Compound; Space group; Functional; Result
Cs3Cr2F12 (cesium chromium fluoride); Cm, monoclinic; r²SCAN+U; "unit cell volume 708.2 Å³; number of formula units Z 2"
NpCuSe2; P21/c; PBEsol; "unit cell volume 320.0 Å³; number of formula units Z 4; volume per atom 20.00 Å³"
TiVCo2Si2 (titanium vanadium cobalt silicide); P21/m, monoclinic; MACE-MPA-0 (machine-learned potential); unit cell volume (12 atoms) 151.4 Å³
ZnAuAlO4 (zinc gold aluminum oxide); R3m, rhombohedral; PBEsol; unit cell volume (hexagonal axes, Z = 3) 238.1 Å³
RbO2 (rubidium oxide); Immm, orthorhombic; HSE06+D3; unit cell volume (Z = 2) 116.2 Å³
ScPtCd; I4mm; TM; unit cell volume (Z = 2) 109.4 Å³
zinc-blende InP; F-43m; r2SCAN; "unit cell volume 206.1 Å³; number of atoms in the cell 8"
Ti3Pt; Cmcm; r2SCAN; unit cell volume (16 atoms) 270.2 Å³
MoRuSi (molybdenum ruthenium silicide); Pnma, orthorhombic; PET-OMat-S (machine-learned potential); "unit cell volume 169.6 Å³; number of atoms in the cell 12"
LuBiCl6 (lutetium bismuth chloride); P312, trigonal; HSE06; unit cell volume (Z = 1) 290.3 Å³
AuNa2Ag intermetallic; I-4m2, tetragonal; PET-MAD-S 1.6 (machine-learned potential); unit cell volume (Z = 2) 160.9 Å³
Ni; Fd-3m, cubic; LDA; unit cell volume (24 atoms) 253.0 Å³